## tetragonal CoFeGaRu (No. 129)
HSE03 results
remark: another spin order may be lower
total spin moment per formula unit: 5.03 μB

## orthorhombic FeMnO7Sr3 (No. 63)
r2SCAN+rVV10 results
remark: not the ground state
magnetic moment: 7.00 μB/formula unit

## Co2GaSnGe (P3m1)
r2SCAN results
total magnetic moment per formula unit: 0.00 μB

## Er2TiTa2Si4 (Pnma)
r2SCAN results
remark: 4f moments left out
magnetic moment per formula unit: 0.00 μB

## trigonal Na2NiO2 (No. 164)
PBEsol+U results
remark: another spin order may be lower
total magnetic moment: 1.90 μB per formula unit

## tetragonal AlInMnS4 (No. 82)
r2SCAN results
magnetic moment per formula unit: 0.00 μB

## Zr8Al4C11 (R-3m)
r2SCAN results
total spin moment per formula unit: 0.00 μB

## tetragonal As2SnY (No. 123)
r2SCAN+rVV10 results
net magnetic moment: 0.00 μB per formula unit